tetragonal Cd1 N2 Y6 Zn1 in P4/mmm, SL with (m, n) = (1, 1) | TPSS | density of states N(E) averaged over approximately EF ± 0.4 eV 0.936 states/eV per atom
trigonal Hf1 Se10 Sn4 in P-3m1, -1% (0001) biaxial strain | HSE06@PBE | theoretical lowest direct band-gap energy E_dir 1.594 eV
monoclinic CsMgCl3·6H2O in C2/c | DFT-r2SCAN | largest linear electro-optic coefficient 0.00 pm/V | maximum electro-optic figure of merit n³r 0.00 pm/V | largest n³r divided by the dielectric constant along the field 0.00 pm/V
triclinic C15H14BrCuN3O2 in P-1 | r2SCAN+rVV10 | magnetic moment 0.03 μ_B/atom
trigonal Se3 Te1 Ti1 W1 in P3m1, -4.5% (0001) biaxial strain, out-of-plane dimension fixed | rVV10 | theoretical electronic band gap 0.00 eV
a-SiC1.231N0.333 (2.506 g/cm3) | r2SCAN+rVV10 (remark: a learned potential made the glass) | minimum thermal conductivity at room temperature (Cahill-Pohl model) 1.5 W/m-K | Cahill-Pohl minimum thermal conductivity at high temperature 2.2 W/m-K | longitudinal acoustic (LA) sound velocity vLA 9.70 km s⁻¹ | transverse speed of sound 5.75 km s⁻¹
monoclinic Ag1 Cu1 In2 Te4 in Pm, SL with (m, n) = (1, 1) | r2SCAN+rVV10 | volume per atom 31.8 Å³/atom
monoclinic Ca1 Cl6 Pt1 in C2/c | r2SCAN+rVV10 | theoretical direct gap Eg,dir with spin-orbit coupling included 2.20 eV
CsCl-type LaIn in Pm-3m | DFT-r2SCAN | ωp 3.2 eV | ⟨v_F²⟩^(1/2) 0.54 ×10⁶ m/s | Allen–Dynes logarithmically averaged phonon energy 6.1 meV | α²F(ω)/ω-weighted RMS phonon energy 9.1 meV | EPC constant λ × second moment of the phonon energy ⟨ω²⟩ 21 meV² | phonon energy ħω where cumulative λ(ω) reaches λ/2 5.8 meV
monoclinic Mn3 Ni2 O8 in C2/m | HSE06, on the structure from r2SCAN+U, of the electrons alone, at long wavelengths | n_HSE06 2.486 | Δn (HSE06) 0.382
cubic Dy1 H2 in Fm-3m | DFT-r2SCAN | C11 142 GPa | C12 62.5 GPa | C44 77.0 GPa
tetragonal B1 Co1 Pt1 Y2 in P4/mmm, +3% (110) biaxial strain | DFT-PBEsol | density of states N(E) averaged over approximately EF ± 0.2 eV 0.700 states/eV per atom | E_strained − E_unstrained 20.53 meV atom⁻¹ | average in-plane stress (σxx + σyy)/2 (tensile > 0) 5.926 GPa
trigonal Cu3 K1 Se2 in P-3m1 | DFT-PBEsol | mean clamped-ion dielectric constant 6.447 | Tr(κL)/3 at room temperature 0.891 W/m-K | lattice contribution to the thermal conductivity normal to the c axis at room temperature 1.050 W/m-K | lattice contribution to the c-axis thermal conductivity at room temperature 0.573 W/m-K | isotopically pure lattice thermal conductivity κ_pure at room temperature, averaged over x, y and z 0.894 W/m-K | direction-averaged n(0) 2.539
monoclinic B1 Bi1 Cd1 F10 in P2_1/c | DFT-r2SCAN | theoretical minimum direct band gap 3.24 eV | theoretical Eg (with SOC) 3.27 eV
Ta(110) on ZrO2(001) (baddeleyite structure) | r2SCAN+rVV10 with HSE06 band edges | electron injection barrier 1.02 eV
tetragonal Al8 Ca1 Fe4 in I4/mmm | DFT-r2SCAN | magnetic moment 0.61 μ_B/atom